First-principles data

ZrPtZn in P-62m by DFT (PBEsol) => cell volume V 152.7 Å³, number of formula units Z 3
Cd$_{2}$ZrO$_{4}$ in Pbam by SevenNet-l3i5 (machine-learned potential) => volume of the unit cell 190.7 Å³, number of atoms in the cell 14